{"compound": "SrScPd2Al", "space_group": "I-4m2", "system": "Ga substituting for Al, 1 in 5", "method": "MVS", "density of states within about 0.4 eV of the Fermi energy [states/eV per atom]": 0.683}
{"compound": "CsSc19C14", "space_group": "I4/m, No. 87", "method": "r²SCAN", "max. atomic moment [μB]": 0.12, "spontaneous magnetization [T]": 0.04, "magnitude of the spin polarization at the Fermi level [%]": 100}